Simulation summary

When PdPtS2 [I4122] is calculated with TM, the unit-cell volume (Z = 4) is 295.3 Å³.
When SrNi9P5 [P63/mmc] is calculated with r²SCAN, the cell volume V is 386.1 Å³ and the number of atoms in the cell is 30.
When Mg2SnSiP4 [I-4] is calculated with r²SCAN, the cell volume V is 365.3 Å³, the number of formula units Z is 2 and the volume per atom is 22.83 Å³.
When BAs [P63/mmc] is calculated with PBEsol, the unit cell volume is 48.71 Å³, the number of formula units Z is 2 and the volume per atom is 12.18 Å³.
When CdSnSeTe [Pmm2] is calculated with PET-OMat-S (machine-learned potential), the conventional cell volume is 120.4 Å³ and the number of formula units Z is 1.
When Y20Al19B18 [P321] is calculated with r²SCAN, the volume of the conventional unit cell (57 atoms) is 965.0 Å³.
We ran LDA on Ga2AlN3 [P3m1] and found that its unit cell volume (Z = 2) is 129.4 Å³.
We ran PET-OMat-S (machine-learned potential) on Pd2Ni6GeSi7 [Pm] and found that its unit cell volume is 209.1 Å³, its number of formula units Z is 1 and its volume per atom is 13.07 Å³.
When V3Mo [Cmcm] is calculated with PBEsol, the volume of the conventional unit cell (16 atoms) is 215.8 Å³.
When KPdIn [F-43m] is calculated with PBE, the unit-cell volume (12 atoms) is 347.6 Å³.
We ran r²SCAN on Sr2Y2O4IBr [P4mm] and found that its unit-cell volume is 439.5 Å³ and its number of formula units Z is 2.
We ran HSE06 on V5Au [Cmmm] and found that its volume of the unit cell is 164.0 Å³ and its number of formula units Z is 2.